DFT results

amorphous Ti29.9Ta3O67.2
functional: r²SCAN+rVV10
remark: a learned potential made the glass
Cahill-Pohl minimum thermal conductivity at 300 K: 1.1 W/(m K)
Cahill-Pohl minimum thermal conductivity at high temperature: 1.3 W/(m K)
longitudinal speed of sound: 5.80 km/s
transverse speed of sound: 3.15 km/s

amorphous Hf21.5La10.4Ta2.8O65.4
functional: r²SCAN+rVV10
remark: a learned potential made the glass
Cahill-Pohl minimum thermal conductivity at 300 K: 0.80 W/(m K)
Cahill-Pohl minimum thermal conductivity at high temperature: 0.87 W/(m K)
longitudinal speed of sound: 4.36 km/s
transverse speed of sound: 2.31 km/s

amorphous Si20.3Al15.5Zr4O36.7N23.5
functional: r²SCAN+rVV10
remark: a learned potential made the glass
Cahill-Pohl minimum thermal conductivity at 300 K: 1.4 W/(m K)
Cahill-Pohl minimum thermal conductivity at high temperature: 1.8 W/(m K)
longitudinal speed of sound: 7.65 km/s
transverse speed of sound: 4.31 km/s

amorphous Sb60As5Se35
functional: r²SCAN+rVV10
remark: a learned potential made the glass; its conductivities tend to be high
Cahill-Pohl minimum thermal conductivity at 300 K: 0.30 W/(m K)
Cahill-Pohl minimum thermal conductivity at high temperature: 0.30 W/(m K)
longitudinal speed of sound: 2.51 km/s
transverse speed of sound: 1.37 km/s

amorphous Hf59Zr41 oxynitride with 39% N
functional: r²SCAN+rVV10
remark: a learned potential made the glass
Cahill-Pohl minimum thermal conductivity at 300 K: 0.96 W/(m K)
Cahill-Pohl minimum thermal conductivity at high temperature: 1.1 W/(m K)
longitudinal speed of sound: 5.18 km/s
transverse speed of sound: 2.73 km/s

amorphous AsSeS (atomic ratio As:Se:S = 13:58:29)
functional: r²SCAN+rVV10
remark: a learned potential made the glass; its conductivities tend to be high
Cahill-Pohl minimum thermal conductivity at 300 K: 0.24 W/(m K)
Cahill-Pohl minimum thermal conductivity at high temperature: 0.24 W/(m K)
longitudinal speed of sound: 2.03 km/s
transverse speed of sound: 1.06 km/s

amorphous Al29.7Mg11.2Sr7.8O27.2N24.1
functional: r²SCAN+rVV10
remark: a learned potential made the glass
Cahill-Pohl minimum thermal conductivity at 300 K: 1.2 W/(m K)
Cahill-Pohl minimum thermal conductivity at high temperature: 1.6 W/(m K)
longitudinal speed of sound: 7.17 km/s
transverse speed of sound: 3.97 km/s

amorphous SiSe (atomic ratio Si:Se = 5:95)
functional: r²SCAN+rVV10
remark: a learned potential made the glass; its conductivities tend to be high
Cahill-Pohl minimum thermal conductivity at 300 K: 0.23 W/(m K)
Cahill-Pohl minimum thermal conductivity at high temperature: 0.23 W/(m K)
longitudinal speed of sound: 1.97 km/s
transverse speed of sound: 1.04 km/s